Within HSE06 hybrid DFT, O vacancy in amorphous Sc2O3 (mean over sites) (remark: this method missed its lab check; a learned potential made the glass) is found to have a vertical level above valence band (charge 0 to +1) of 3.39 eV, a vertical level below conduction band (charge 0 to +1) of 2.09 eV, a vertical level above valence band (charge -1 to 0) of 4.23 eV, a vertical level below conduction band (charge -1 to 0) of 1.29 eV, a vertical level above valence band (charge -2 to -1) of 4.45 eV and a vertical level below conduction band (charge -2 to -1) of 1.03 eV.
Within r2SCAN+rVV10, C13H15BrNO5Re in P-1, #2 is found to have a mean Bader charge (N) of -1.35 e, a mean Bader charge (H) of 0.10 e, a mean Bader charge (Re) of 1.53 e, a mean Bader charge (C) of 0.38 e, a mean Bader charge (O) of -1.20 e and a mean Bader charge (Br) of -0.63 e.
Within r2SCAN meta-GGA, ScZrNi2Sb2 in I-42d, #122 is found to have an interband ε2 (0.5 eV) of 3.1, an interband ε2 (0.75 eV) of 1.2, an interband ε2 (1 eV) of 1.1, an interband ε2 (1.25 eV) of 1.6, an interband ε2 (1.5 eV) of 3.0 and an interband ε2 (2 eV) of 11.
Within PBEsol+DMFT, Fe5Pb in P-3m1, #164 is found to have a largest lasting moment of a d shell in the paramagnet of 2.386 μB and a largest instantaneous moment of a d shell of 2.653 μB.